First-principles data

formula & symmetry & method & elastic stiffness constant C$_{11}$ [GPa] & elastic stiffness constant C$_{12}$ [GPa] & elastic stiffness constant C$_{13}$ [GPa] & elastic stiffness constant C$_{22}$ [GPa] & elastic stiffness constant C$_{23}$ [GPa] & elastic stiffness constant C$_{33}$ [GPa] \\
\hline
C$_{18}$H$_{26}$Lu$_{2}$N$_{2}$O$_{20}$ & P$\bar{1}$ & r2SCAN+rVV10 & 56.8 & 14.4 & 21.2 & 21.1 & 13.3 & 38.0 \\